Within PET-MAD-S 1.6 (machine-learned potential), IrRbS2 (P-3m1) is found to have a unit cell volume (Z = 1) of 85.58 Å³.
Within HSE06, TaAcO4 (Cmc2_1) is found to have a cell volume (Z = 4) of 340.8 Å³.
titanium diselenide (P4_2/mnm) was studied in HSE06, where its unit cell volume (6 atoms) equals 135.1 Å³.
Within rVV10, Sn2Ge6TeSSe6 (Cm) is found to have a unit cell volume of 840.3 Å³ and a number of formula units Z of 2.